barium iridium oxide Ba₂IrO₅ (No. 62), neutral point defect V_Ir, Ir-rich by r²SCAN => formation energy before relaxation 10.68 eV, change in total magnetization 1 Bohr magnetons
Ac₃Si₆N₁₁ (No. 59) by r²SCAN => total magnetic moment per atom 0.00 μB per atom
lead gallium neptunium chloride PbGaNpCl₆ (No. 163) by r2SCAN+U => electric field gradient Vzz at Pb 4.85 ×10²¹ V/m², (Vxx − Vyy)/Vzz at the Pb site 0.00, electric field gradient Vzz at Ga 0.48 ×10²¹ V/m², (Vxx − Vyy)/Vzz at the Ga site 0.00, Ga quadrupolar coupling magnitude 1.98 MHz, highest ν_NQR(Ga) 0.988 MHz
zirconium platinum silicide Zr₄PtSi (No. 124) by r²SCAN => incompressibility 137 GPa
CdK₂GeS₄ (No. 82) by rev-vdW-DF2 => volume per atom 26.7 A^3/atom
In₄HgP₄S (No. 160), point defect O_P, site 3a at 0 0 0.05, in the growth that favours it most by r2SCAN+rVV10 with HSE06 band edges => defect formation energy at the valence band maximum (q = +1) 1.26 eV, defect formation energy at the valence band maximum (q = -1) 3.33 eV
intermetallic Au₂AgIn₂Sn (No. 115), -1.5% biaxial strain in the (001) plane by WC => N(E) within ~0.2 eV of EF 0.329 states/eV per atom
Ba2YSbO6 (R-3) by r²SCAN => incompressibility 145 GPa
uranium nickel phosphide UNiP₂ (No. 139) by HSE => calculated bandgap energy 0.00 eV
LaMnAl11 (C2/m) by r²SCAN => d(log moment)/d(log volume) 1.62, bulk modulus of elasticity 82.1 GPa
scandium titanium nitride ScTi₅N₄ (No. 12) by r²SCAN => incompressibility 205 GPa
magnesium gallium rhodium oxide MgGaRhO₄ (No. 91), at 600 K by r²SCAN => upper cut-off frequency enclosing 50% of the integrated spectral thermal conductivity κ(ω) 66 cm^-1, upper cut-off frequency enclosing 90% of the integrated spectral thermal conductivity κ(ω) 124 cm^-1
intermetallic V₇Rh (No. 229) by BEEF-vdW => ν_VRH 0.399
intermetallic BaSr₂Ga (No. 139) by r²SCAN => G-modulus 11.0 GPa, elastic modulus (E) 26.9 GPa, lateral contraction ratio ν 0.23, D_calc 3.58 g/cm^3, bulk modulus of elasticity 16.4 GPa, universal anisotropy index A^U 0.21
V₃C₂P (No. 194) by r²SCAN (remark: metallic, and in good metals electrons carry most of the heat) => B/G 1.61, speed of longitudinal sound waves 9.12 km/s, shear wave velocity 5.32 km/s, average sound speed v_avg 5.90 km/s, Debye temperature θD 807 K, amorphous limit of the lattice thermal conductivity 2.3 W/(m K)
anti-Ruddlesden–Popper Ca4As2O (I4/mmm) by r²SCAN => total magnetic moment per atom 0.00 μB per atom
magnesium copper zinc oxide MgCu₂ZnO₄ (No. 25), Pmm2 order with 67% unlike pairs by PBEsol+DMFT => highest long-lived on-site d-electron moment in the paramagnetic (PM) phase 0.927 Bohr magnetons, maximum equal-time d-shell moment 0.967 Bohr magnetons
Ga₅N₂PAs₂ (No. 160) by HSE03 => volume per atom 17.6 A^3/atom
Dy₅Ge₃B (No. 193) by r²SCAN => mean interband ε″ (800–2500 nm) 24
KGeI₂Cl (No. 11) by r2SCAN+rVV10 => average Bader volume per K atom 22.8 Å3, average Bader volume per Ge atom 20.7 Å3, average Bader volume per I atom 51.4 Å3, average Bader volume per Cl atom 35.6 Å3
intermetallic Y₃Ir₂Ga (No. 123) by r²SCAN => lightness in the CIE L*a*b* color space 75, CIELAB a* (+ red, − green) 6, CIELAB b* 7, CIELAB chroma C* 9
Pb₆As₂PI₃ (No. 12) by r2SCAN+rVV10 => ρλ product along the least favorable axis 695 ×10⁻¹⁶ Ω m²
barium lanthanum selenide BaLa₂Se₄ (No. 122) by r2SCAN+rVV10 => incompressibility 58 GPa
Mo₂Se₃S (No. 187), mobile electrons by r2SCAN + spin-orbit coupling (remark: The undoped crystal's own electrons and holes change the coefficient by 10 μV/K or more up to 10¹⁸ per cm³ at 600 K and up to 10¹⁹ at 900 K, and the second set's often at heavier doping and lower temperature too. Those values hang on the gap, and on giving electrons and holes the same relaxation time. r2SCAN usually makes a gap too narrow) => thermoelectric power at 300 K and a carrier density of 1e+18 cm⁻³ -469 μV K⁻¹, thermoelectric power at 300 K and a carrier density of 1e+19 cm⁻³ -271 μV K⁻¹, thermoelectric power at 300 K and a carrier density of 1e+20 cm⁻³ -86 μV K⁻¹
ZrTiPd2Si4 (Pm), -0.75% biaxial strain in the (001) plane by GGA-PBEsol => N(E) within ~0.2 eV of EF 0.421 states/eV per atom, E_strained − E_unstrained 1.011 meV atom⁻¹, average in-plane normal stress (+ tensile, − compressive) -1.393 GPa
copper hafnium sulfide Cu₄HfS₄ (No. 121), mobile electrons by r2SCAN + spin-orbit coupling => thermoelectric power at 300 K and a carrier density of 1e+18 cm⁻³ -503 μV K⁻¹, thermoelectric power at 300 K and a carrier density of 1e+19 cm⁻³ -308 μV K⁻¹, thermoelectric power at 300 K and a carrier density of 1e+20 cm⁻³ -138 μV K⁻¹, thermoelectric power at 300 K and a carrier density of 1e+21 cm⁻³ -41 μV K⁻¹
PdAuBr4 (P-1) by r2SCAN+rVV10 => calculated bandgap energy 0.16 eV
ScRbFr₂At₆ (No. 225) by r2SCAN+rVV10 => energy above the convex hull 66 meV atom⁻¹, D_calc 5.82 g/cm^3, DFT+SOC formation energy -1.230 eV/atom
alpha-SrSiO3 (C2/c), (10-1) surface by r²SCAN => cation-site H₂O adsorption energy -1.16 eV, cation-site NH₃ adsorption energy -0.94 eV, E_ads(H₂O) − E_ads(NH₃) on a metal or metalloid ion -0.22 eV
rocksalt InN (No. 225), +1.5% uniaxial strain along [110] by GGA-PBEsol => N(E) within ~0.2 eV of EF 0.029 states/eV per atom, E_strained − E_unstrained 2.301 meV atom⁻¹, σ (uniaxial, tension positive) 3.873 GPa
defect chalcopyrite Al₂ZnTe₄ by r²SCAN => NLO coefficient d_powder 34.2 pm/V, maximum SHG coefficient d for parallel pump and harmonic polarizations 46.7 pm/V, nonlinear optical Miller delta δM 0.131 pm/V
intermetallic LuScZnIn (No. 139), +3% biaxial strain in the (110) plane by PET-MAD-S 1.6 (machine-learned potential) => softest optical mode frequency at q = 0 (negative if unstable) 63.14 cm^-1